Compound	Space group	Theory	Result
K3InF4	No. 160	PET-MAD-S 1.6+D3(BJ) (machine-learned potential)	unit-cell volume (hexagonal axes) 463.8 Å³; number of atoms in the cell 24
ZrCl4	No. 13	PET-OMAD-S+D3(BJ) (machine-learned potential)	unit cell volume (Z = 2) 256.1 Å³; volume per atom 25.61 Å³
GeSc4Te7	P-3m1	rev-vdW-DF2	unit cell volume (Z = 1) 351.0 Å³; volume per atom 29.25 Å³
Zr2SiGeO8	Pmma	SevenNet-0 (machine-learned potential)	cell volume V (24 atoms) 264.1 Å³
Hf3TiP4	P3m1	r2SCAN	unit-cell volume 138.5 Å³; number of atoms in the cell 8
Pt2CuAl4	No. 139	EAM (force field)	unit cell volume (Z = 2) 208.4 Å³; volume per atom 14.89 Å³
Ba2LaBiO6	R-3	r2SCAN	volume of the conventional unit cell (hexagonal axes, 30 atoms) 511.8 Å³
Sc6CuSe2	No. 189	r2SCAN	unit cell volume (9 atoms) 178.6 Å³
RbBiGeS4	P21/c	r2SCAN	unit-cell volume (28 atoms) 794.4 Å³; volume per atom 28.37 Å³
La2SiO5	No. 15	r2SCAN	unit cell volume (Z = 8) 987.5 Å³
K3AuO	No. 221	r2SCAN+rVV10	unit cell volume (5 atoms) 138.8 Å³; volume per atom 27.76 Å³
InAl3Sb4	P-4m2	LDA	unit-cell volume (8 atoms) 236.2 Å³